At the r2SCAN level, the (100) surface of C15 CaAl2 (space group Fd-3m) shows a work function Φ of 3.29 eV.
According to r2SCAN, a (1 0 0)-oriented surface of monoclinic Sc8RuAg2 (space group C2/m, monoclinic) has a work function Φ of 3.08 eV.
At the r2SCAN level, a (1 1 4)-oriented surface of tetragonal NiZnAl4 (space group I4/mcm, tetragonal) (spin polarisation off) shows a work function Φ of 4.37 eV.
According to rVV10, a (1 0 0)-oriented surface of tetragonal U2Ir2Sn (space group P4/mbm, tetragonal) (film 7.6 angstroms in thickness) has a work function Φ of 3.58 eV.
At the r2SCAN level, a (1 0 1)-oriented surface of tetragonal Sc3C4 (space group P4/mnc, tetragonal) (top layer C, then C) shows a work function Φ of 4.00 eV.
According to r2SCAN, a (10-12)-oriented surface of trigonal Mn2Co3Al (space group P-3m1, trigonal) has a work function Φ of 4.61 eV.
At the r²SCAN+rVV10 level, the (101) surface of Ca10Bi4O3 (space group I4/mmm) (ending in half a plane of CaO over Ca) shows a work function Φ of 2.67 eV.
According to HSEsol, the (10-11) surface of Ta7Cr6 (space group R-3m) (4.2 Å film) has a work function Φ of 3.92 eV.
At the r2SCAN level, a (1 0 5)-oriented surface of tetragonal Fe5Co3Ni2 (space group P4/mmm, tetragonal) shows a work function Φ of 4.81 eV.
According to r2SCAN, a (10-11)-oriented surface of rhombohedral PtGaO2 (space group R-3m, rhombohedral) (top layer a half-occupied layer of Ga, then O) has a work function Φ of 4.99 eV.
According to r2SCAN, a (0001)-oriented surface of hexagonal LaPd2In (space group P6_3/mmc, hexagonal) (top layer a half-occupied layer of La, then Pd) has a work function Φ of 2.04 eV.
According to HSE06, the (0001) surface of MoGe2 (space group P6222) (11.2 Å film) has a work function Φ of 4.07 eV.